monoclinic SnPtS3Se (space group Cm) by rVV10 => unit cell volume 272.0 Å³, number of formula units Z 2, volume per atom 22.67 Å³
rhombohedral In2CTe (space group R3m) by PET-MAD-S 1.6 (machine-learned potential) => unit cell volume (hexagonal axes, Z = 3) 297.9 Å³
CrAu5As (space group P4/mmm) by PBEsol (remark: not the ground state) => unit cell volume 125.2 Å³, number of atoms in the cell 7, volume per atom 17.88 Å³
monoclinic Ti2VNb2Cr2 (space group C2/m) by r²SCAN => unit cell volume 210.2 Å³, number of formula units Z 2
orthorhombic C2H3ClCuN (space group Pnma) by r²SCAN+rVV10 => unit cell volume 385.6 Å³, number of atoms in the cell 32
tetragonal Co2NbSi3 (space group P-4m2) by r²SCAN => unit cell volume 83.11 Å³, number of formula units Z 1
trigonal PtRu5 (space group P-3m1) by PBEsol => unit cell volume (6 atoms) 81.88 Å³, volume per atom 13.65 Å³
Sr5Nb2V2O15 (space group P3m1) by r²SCAN => unit cell volume (Z = 1) 301.4 Å³, volume per atom 12.56 Å³
triclinic Ca2Co3Fe2O10 (space group P1) by r²SCAN => unit cell volume (Z = 1) 190.6 Å³, volume per atom 11.21 Å³
OsTcO6 (space group P4/mmm) by PBEsol => unit cell volume (Z = 1) 103.8 Å³
monoclinic LaInSe2 (space group P21) by PBEsol (remark: doubtful: it relaxed to a cell whose proportions differ from the given one's by over 8%) => unit cell volume 206.7 Å³, number of atoms in the cell 8, volume per atom 25.83 Å³
monoclinic Sr2V6O13 (space group Cm) by PBE+U => unit cell volume (Z = 2) 529.6 Å³
tetragonal GeYSbS4 (space group I-4m2) by LDA => unit cell volume 308.3 Å³, number of formula units Z 2
Cd3Zn3S2Te2Se2 (space group Pm) by PBEsol => unit cell volume (Z = 1) 309.9 Å³
Ta3Nb3C2P4 (space group P-3m1) by PBEsol => unit cell volume 170.4 Å³, number of formula units Z 1, volume per atom 14.20 Å³
La5Pb3Se (space group P63/mcm) by r²SCAN => unit cell volume (18 atoms) 591.5 Å³
In7P4Sb3 (space group R3m) by optB88-vdW => unit cell volume (hexagonal axes) 1303 Å³, number of formula units Z 3
chalcopyrite BeSnAs2 (space group I-42d) by r²SCAN => unit cell volume 356.5 Å³, number of formula units Z 4
trigonal SnGe7C4 (space group P3m1) by PET-MAD-S 1.6 (machine-learned potential) => unit cell volume 190.5 Å³, number of formula units Z 1, volume per atom 15.87 Å³
YCu2Al2 (space group Fmmm) by PET-OMAD-S (machine-learned potential) => unit cell volume (20 atoms) 341.0 Å³
cubic CuCo5Te8 (space group F-43m) by PBEsol => unit cell volume 1144 Å³, number of formula units Z 4
C20H8Cl2Mn2O8S2 (space group P-1) by LDA => unit cell volume 503.9 Å³, number of atoms in the cell 42, volume per atom 12.00 Å³
monoclinic AgAu3In (space group C2/c) by r²SCAN => unit cell volume (20 atoms) 363.7 Å³
orthorhombic ZrTaIr2Si2 (space group Pmn21) by r²SCAN => unit cell volume 183.7 Å³, number of formula units Z 2